Simulation summary

1. LaMoN2 [P4/mmm]: TM unit cell volume 56.76 Å³, number of formula units Z 1
2. Mn3Cu3As2N [P-62m]: r²SCAN unit cell volume (Z = 1) 125.4 Å³
3. PdAg2Te [Cmcm]: PBEsol unit cell volume (Z = 4) 311.6 Å³
4. intermetallic Mo2WAl9 [Fmmm, orthorhombic]: HISS unit cell volume 708.9 Å³, number of atoms in the cell 48
5. strontium aluminum germanide SrAl2Ge2 [P-3m1, trigonal]: PBEsol unit cell volume (Z = 1) 113.4 Å³
6. NiAlF5 [C2/m]: CHGNet 0.3.0 (machine-learned potential) unit cell volume 164.1 Å³, number of atoms in the cell 14
7. beryllium zinc sulfide BeZn2S3 [Imm2, orthorhombic]: PET-OMAD-S (machine-learned potential) unit cell volume 208.6 Å³, number of formula units Z 2
8. iron rhodium oxide FeRhO4 [Cmmm, orthorhombic]: r²SCAN unit cell volume 114.7 Å³, number of formula units Z 2
9. intermetallic Ba2ZnGa [P21/m, monoclinic]: r²SCAN unit cell volume (8 atoms) 275.5 Å³
10. Sr3CaCl4Br4 [Cm]: SevenNet-l3i5 (machine-learned potential) unit cell volume (24 atoms) 792.8 Å³
11. Pt2GeSi [P21/m]: PBEsol unit cell volume (8 atoms) 124.5 Å³
12. potassium niobium oxide KNbO3 [R-3, rhombohedral]: r²SCAN unit cell volume (hexagonal axes, 30 atoms) 456.4 Å³